Calculated properties

MACE-MPA-0 (machine-learned potential) predicts that PdSnSe4 (#12) (relaxed from P-1) (remark: doubtful: it includes the strain energy of another functional's geometry) has an energy per atom referenced to the C2/m structure of -0.01 meV atom⁻¹.

PBE0 gives stishovite (SiO2) (remark: doubtful: it includes the strain energy of another functional's geometry) an energy per atom referenced to the C2/m structure of -49.57 meV atom⁻¹.